Computed values

Within SG4, Sr4TiSnO8 in C2/m (remark: doubtful: it includes the strain energy of another functional's geometry) is found to have a formation energy referenced to the Cmce phases of Sr<sub>2</sub>SnO<sub>4</sub> and Sr<sub>2</sub>TiO<sub>4</sub> of 6.605 meV/atom.